Calculated properties

Formula & Symmetry & Functional & Result \\
\hline
monoclinic SnHgAg2S2Se2 & C2 & GGA-PBEsol & cell volume (Z = 2) 408.2 Å³ \\
cubic ThAs & Fm-3m & r2SCAN+rVV10 & cell volume (Z = 4) 215.2 Å³; volume per atom 26.90 Å³ \\
orthorhombic SnRbBr3 & Cmc2_1 & r2SCAN+rVV10 & volume of the unit cell 687.4 Å³; number of formula units Z 4 \\
LiInP & P-3m1 & GGA-PBEsol & unit cell volume 123.7 Å³; number of atoms in the cell 6 \\
Ti3NbRu4 & P4/mmm & PET-MAD-S 1.6 (machine-learned potential) & conventional cell volume (8 atoms) 119.6 Å³; volume per atom 14.95 Å³ \\
cubic InP & F-43m & r2SCAN meta-GGA & conventional cell volume (Z = 4) 205.9 Å³ \\
monoclinic Ge3Si & C2/m & SevenNet-l3i5 (machine-learned potential) & unit cell volume 366.2 Å³; number of formula units Z 4 \\
trigonal ordered Sn0.75Si0.25O2 & P3 & GGA-PBEsol & unit cell volume 257.2 Å³; number of atoms in the cell 12; volume per atom 21.43 Å³ \\
TaTiNb5Pd & Immm & GGA-PBEsol & conventional cell volume 269.8 Å³; number of formula units Z 2 \\
NiTi2 & Fm-3m & GGA-PBEsol & conventional cell volume (12 atoms) 191.6 Å³ \\
monoclinic Ir2Nd2BaH12Te & C2/m & r2SCAN meta-GGA & cell volume (Z = 2) 459.0 Å³; volume per atom 12.75 Å³ \\
trigonal AgRh2 & P-3m1 & PET-OMat-S (machine-learned potential) & unit cell volume (Z = 1) 45.60 Å³; volume per atom 15.20 Å³ \\
tetragonal ScBa2LiO4 & P4/mmm & r2SCAN+U & cell volume V (Z = 1) 135.9 Å³ \\
α-VNaO2 & - & r2SCAN meta-GGA & unit cell volume (hexagonal axes, Z = 3) 123.5 Å³; volume per atom 10.29 Å³ \\
Heusler SnNi2Li & - & MACE-MPA-0 (machine-learned potential) & cell volume (Z = 4) 215.4 Å³; volume per atom 13.46 Å³ \\
orthorhombic SnZnCu2S4 & Fmm2 & PET-OMat-S (machine-learned potential) & conventional cell volume (32 atoms) 650.6 Å³ \\
orthorhombic Pt2LaSr7 & Cmmm & r2SCAN meta-GGA & unit-cell volume 900.0 Å³; number of formula units Z 2 \\
tetragonal Co4NbP2 & P4_2/mnm & r2SCAN meta-GGA & cell volume V 161.4 Å³; number of atoms in the cell 14 \\
orthorhombic MnFeSb2O8 & Cmmm & PET-OMat-S (machine-learned potential) & volume of the unit cell (24 atoms) 280.2 Å³; volume per atom 11.68 Å³ \\
orthorhombic TiGeO4 & Cmmm & r2SCAN meta-GGA & cell volume V 118.6 Å³; number of atoms in the cell 12 \\
Hf2Ti2BiSb & I4mm & r2SCAN meta-GGA & unit cell volume 248.7 Å³; number of atoms in the cell 12 \\
InGaAs2 & Pmn21 & r2SCAN+rVV10 & volume of the unit cell 201.5 Å³; number of atoms in the cell 8 \\
Al4Te3S & Cm & HSE06+D3(BJ) & unit cell volume 438.4 Å³; number of formula units Z 2 \\
rhombohedral AlY2ScO6 & R3 & GGA-PBEsol & unit cell volume (hexagonal axes) 359.1 Å³; number of formula units Z 3 \\